DFT results

1. Ba2 O9 Sr1 V3 (space group No. 164): SCAN+rVV10 (remark: another spin order may be lower) net magnetic moment 3.0 μB per formula unit
2. Ir1 Nb1 Ni2 (space group No. 59): r²SCAN total magnetic moment 0.00 μB/formula unit
3. K2B2Se7 (space group C2/c): r²SCAN magnetic moment 0.00 μB per formula unit
4. Mg2 Mo1 O6 Sc1 (space group No. 12): TM (remark: another spin order may be lower) total spin moment 1.0 μB per formula unit